Ba3Sr2Cl10 (space group R-3m) was studied in HSE06, where its calculated minimum vertical gap between the valence and conduction bands equals 6.73 eV and its calculated band gap including spin-orbit coupling equals 6.69 eV.
Ba3Ir(CN)3 (space group P63/m) was studied in DD-r2SCANH with spin-orbit coupling, where its excess of the smallest direct bandgap over the fundamental bandgap at the DD-r2SCANH level equals 0.60 eV.
Within r²SCAN, Au3Zn on amorphous HfO2 (remark: a learned potential made the glass) is found to have a metal work function after separation from the dielectric of 4.611 eV and an unrelaxed Wad of 0.888 J m⁻².
Li2PbNpBr8 (space group P-1) was studied in r2SCAN+rVV10, where its calculated bandgap equals 1.37 eV.